| Crystal | Space group | Method | Remark | Result |
|---|---|---|---|---|
| FeCN$_{2}$ | No. 166 | DFT (PBE) | - | total spin moment 0.00 μB/formula unit |
| MgVRhIr | No. 99 | r2SCAN meta-GGA | - | net moment 0.85 μB/formula unit |
| CoNi$_{2}$Ag | No. 166 | rev-vdW-DF2 | another spin order may be lower | total magnetic moment per formula unit 2.86 μB |
| Pd$_{4}$Ni$_{4}$Pt | No. 139 | HISS | - | total magnetic moment 4.76 μB/formula unit |
| MoIBr$_{2}$ | No. 63 | r2SCAN+U+rVV10 | - | net moment 0.00 μB per formula unit |
| PtCuNi | No. 216 | DFT (PBEsol) | another spin order may be lower | net magnetic moment per formula unit 0.92 μB |
| PbBi$_{2}$S$_{4}$ | No. 62 | r2SCAN+rVV10 | - | total magnetic moment 0.00 μB/formula unit |
| Hf$_{3}$Mo$_{3}$BeAs$_{2}$ | No. 189 | DFT (PBEsol) | - | magnetic moment per formula unit 0.00 μB |
| FeCuO | P4/nmm | HSE06 hybrid DFT | not the ground state | net magnetic moment per formula unit 4.01 μB |
| PaUIr$_{2}$ | No. 216 | r2SCAN meta-GGA | - | total magnetic moment 1.03 μB/formula unit |
| Y$_{2}$Sc$_{2}$BiP | No. 107 | r2SCAN meta-GGA | - | magnetic moment per formula unit 0.00 μB |
| Nb$_{3}$VO$_{6}$(SO$_{4}$)$_{4}$ | No. 1 | r2SCAN+rVV10 | - | magnetic moment 0.00 μB per formula unit |
| KPdH$_{4}$ | No. 63 | r2SCAN+rVV10 | - | magnetic moment per formula unit 0.00 μB |
| Ag$_{2}$GeS$_{3}$ | No. 36 | r2SCAN+rVV10 | - | total spin moment 0.00 μB per formula unit |
| Sr5Mn5O13 | P4/m | r2SCAN meta-GGA | - | net magnetic moment per formula unit 0.00 μB |
| V2FeH6 | Fm-3m | r2SCAN meta-GGA | - | magnetic moment 6.00 μB per formula unit |
| TlLa$_{15}$AcIr$_{15}$O$_{48}$ | No. 1 | r2SCANh | - | total spin moment 0.00 μB/formula unit |
| Ti$_{3}$Nb$_{4}$Sn | No. 229 | DFT (PBE) | - | magnetic moment 0.00 μB/formula unit |
| Mg$_{6}$Co$_{7}$ | No. 166 | DFT (PBE) | - | total magnetic moment per formula unit 0.00 μB |
| KCuMnS$_{3}$ | No. 63 | r2SCAN meta-GGA | - | magnetic moment 3.10 μB per formula unit |
| CoCu$_{3}$ | No. 25 | DFT (PBEsol) | another spin order may be lower | total magnetic moment 1.44 μB/formula unit |
| Fe$_{6}$CoPt | No. 200 | r2SCAN meta-GGA | - | magnetic moment 18.98 μB per formula unit |
| Cu$_{2}$MnZrS$_{4}$ | No. 42 | DD-PBE0 | - | total magnetic moment per formula unit 0.00 μB |
| Ba3CoO6 | C2/m | DFT (PBEsol) | another spin order may be lower | magnetic moment per formula unit 3.0 μB |
| ErTiGe | P4/nmm | r2SCAN+SOC | - | total spin moment 3.48 μB per formula unit |
| LuFeSi | No. 63 | DFT-LDA | another spin order may be lower | total spin moment per formula unit 0.68 μB |
| Zn$_{2}$SiAs$_{4}$ | No. 141 | r2SCAN+rVV10 | - | net magnetic moment per formula unit 0.00 μB |
| K$_{2}$LiFeH$_{6}$ | No. 225 | r2SCAN meta-GGA | - | magnetic moment 1.0 μB/formula unit |
| Li4Mn2Sb3 | Cc | r2SCAN meta-GGA | - | net magnetic moment 9.0 μB per formula unit |
| WMoO$_{6}$ | No. 146 | r2SCAN+rVV10 | - | total spin moment 0.00 μB per formula unit |
| TiCu$_{7}$ | No. 225 | r2SCAN meta-GGA | - | magnetic moment 0.99 μB per formula unit |
| K$_{2}$NiH$_{4}$ | No. 139 | r2SCAN meta-GGA | - | magnetic moment per formula unit 0.00 μB |